Ti₂I₃Br₃ (Pm, No. 6) was studied in LDA, where its magnetic moment equals 0.01 μB/formula unit.
Within PBEsol+SOC, Nd2MnIr4As3 (P-4m2) (remark: another spin order may be lower) is found to have a magnetic moment of 8.65 μB/formula unit.
Within HSE06, MnCoGe (manganese cobalt germanide) (P6₃/mmc, No. 194) is found to have a magnetic moment of 4.46 μB/formula unit.
Within AM05, Fe2ZrGa2 (I4/mmm) (remark: another spin order may be lower) is found to have a magnetic moment of 4.08 μB/formula unit.
Within HSE06, KLuTiO4 (P21/m) is found to have a magnetic moment of 0.00 μB/formula unit.
AuSi (gold silicide) (Cmcm, No. 63) was studied in PBEsol, where its magnetic moment equals 0.00 μB/formula unit.
copper(I) hexafluoroantimonate (Fm3̄m, No. 225) was studied in LDA, where its magnetic moment equals 0.00 μB/formula unit.
Rb6NbI12 (R-3) was studied in r2SCAN+rVV10, where its magnetic moment equals 1.00 μB/formula unit.
NiCu12Ga3 (P63/mmc) was studied in r2SCAN, where its magnetic moment equals 0.00 μB/formula unit.
intermetallic IrMn₃Ag₂ (Pm, No. 6) was studied in HISS (remark: another spin order may be lower), where its magnetic moment equals 4.17 μB/formula unit.
Cs₁₂O₃Te₂ (P2₁/m, No. 11) was studied in r2SCAN+rVV10 (remark: the magnetic order is undecided), where its magnetic moment equals 1.39 μB/formula unit.
Within r2SCAN, ZnAlPS (R3m, No. 160) is found to have a magnetic moment of 0.00 μB/formula unit.